Within r²SCAN, Y$_{4}$MgRuCu$_{2}$ (R-3m, #166) is found to have a unit-cell volume (hexagonal axes) of 529.4 Å³, a number of atoms in the cell of 24 and a volume per atom of 22.06 Å³. Within PBEsol, Nb$_{5}$Mn (Cmmm, #65) is found to have a volume of the unit cell (Z = 2) of 195.6 Å³. TiMo$_{2}$Al$_{2}$ (P4/mbm, #127) was studied in r²SCAN, where its conventional cell volume (10 atoms) equals 154.6 Å³. Within r2SCAN+D3(BJ), ZrNAt (Pmmn, #59) is found to have a unit cell volume of 151.9 Å³ and a number of atoms in the cell of 6. AgAuIn$_{2}$Se$_{4}$ (Pc, #7) was studied in r2SCAN+rVV10, where its conventional cell volume equals 433.8 Å³ and its number of formula units Z equals 2. Within HSE06, BaCuScTe$_{3}$ (Cmcm, #63) is found to have a volume of the conventional unit cell (Z = 4) of 707.8 Å³ and a volume per atom of 29.49 Å³. Within r²SCAN, TaGe (F-43m, #216) is found to have a conventional cell volume (8 atoms) of 196.9 Å³. Cd$_{3}$S$_{2}$Se (Cm, #8) was studied in r²SCAN, where its unit-cell volume (Z = 4) equals 638.0 Å³. Within r²SCAN, 2H-CuCoO$_{2}$ is found to have a cell volume V of 78.16 Å³, a number of formula units Z of 2 and a volume per atom of 9.770 Å³. Ca2ZrTiO6 (P4mm) was studied in PBE, where its volume of the conventional unit cell equals 137.1 Å³ and its number of formula units Z equals 1. BaMgCu$_{2}$P$_{2}$ (P-3m1, #164) was studied in HSE06, where its unit cell volume equals 113.0 Å³, its number of formula units Z equals 1 and its volume per atom equals 18.84 Å³. Within PBEsol, NbWCo$_{3}$Ni$_{3}$ (Amm2, #38) is found to have a unit cell volume (Z = 2) of 183.5 Å³. chalcopyrite ZnGeP$_{2}$ (I-42d, #122) was studied in PET-MAD-S 1.6 (machine-learned potential), where its cell volume (Z = 4) equals 319.8 Å³. Zn$_{2}$SiSe$_{4}$ (I-4, #82) was studied in r2SCAN+rVV10, where its volume of the conventional unit cell equals 319.5 Å³, its number of atoms in the cell equals 14 and its volume per atom equals 22.82 Å³. Within r2SCAN+rVV10, SrMgTe$_{2}$ (P4/mmm, #123) is found to have a unit cell volume of 129.4 Å³ and a number of atoms in the cell of 4. PdSi (Pm-3m, #221) was studied in PBEsol, where its unit cell volume equals 27.58 Å³ and its number of formula units Z equals 1.